## DyBi2O4Br (P4/mmm)
r²SCAN results
bulk elastic modulus: 75 GPa

## SrMg5 (F-43m)
PET-OMAD-S (machine-learned potential) results
bulk elastic modulus: 29 GPa

## C3H3MnNaO6 (P213)
r2SCAN+U+rVV10 results
bulk elastic modulus: 16 GPa

## MgCd2S3 (Imm2)
r²SCAN results
bulk elastic modulus: 60 GPa

## ZrVGe (P4/nmm)
r²SCAN results
bulk elastic modulus: 138 GPa

## Ba2ZnSbTe5 (Cmc21)
r2SCAN+rVV10 results
bulk elastic modulus: 32 GPa

## Ba3AlSb3 (Cmce)
r2SCAN+rVV10 results
bulk elastic modulus: 35 GPa

## TiCoPtGa (F-43m)
r²SCAN results
bulk elastic modulus: 190 GPa

## Hf3Mn2Pd (P4/mmm)
r²SCAN results
bulk elastic modulus: 171 GPa

## Dy4NiGa12 (Im-3m)
r²SCAN results
bulk elastic modulus: 87 GPa

## VOs (Pm-3m)
r²SCAN results
bulk elastic modulus: 296 GPa

## IrAgZnGa (F-43m), on the lattice of IrRhZnGa
PET-OMat-S (machine-learned potential) results
bulk elastic modulus: 216 GPa

## CaMgZn2Al (I-4m2)
PBEsol results
bulk elastic modulus: 54 GPa

## Hf3InN4 (Pm-3m)
r²SCAN results
bulk elastic modulus: 242 GPa

## C6H20CuNiO16 (P-1)
r2SCAN+U+rVV10 results
bulk elastic modulus: 29 GPa

## V3AsO (Cmcm)
r²SCAN results
bulk elastic modulus: 120 GPa

## C12H10Cl2Cu2N2 (P21/c)
r2SCAN+rVV10 results
bulk elastic modulus: 19 GPa

## ZrTa2Nb (P4/mmm)
r²SCAN results
bulk elastic modulus: 151 GPa

## Zr2NiSi2 (C2/m)
PET-OMat-S (machine-learned potential) results
bulk elastic modulus: 153 GPa

## α-Fe2O3 (R-3c)
B3LYP results
bulk elastic modulus: 203 GPa
lab value: bulk modulus 225 GPa (hematite, isothermal)

## BaSr7Nb8O24 (Pm-3m)
r²SCAN results
bulk elastic modulus: 177 GPa

## ordered InAs0.25P0.75 (P-43m)
r2SCAN+rVV10 results
bulk elastic modulus: 68 GPa

## GdCu2O4 (I41/a)
r²SCAN results
bulk elastic modulus: 172 GPa

## MoRh6Sn (P4/mmm)
r²SCAN results
bulk elastic modulus: 251 GPa